DFT results

Crystal & Space group & Functional & Result \\
\hline
Y2CrMoCSi2 & Cm & HSE06 & conventional cell volume (14 atoms) 230.5 Å³; volume per atom 16.47 Å³ \\
Y2In3Ga3Sb8 & P3m1 & r²SCAN & conventional cell volume 549.3 Å³; number of formula units Z 1 \\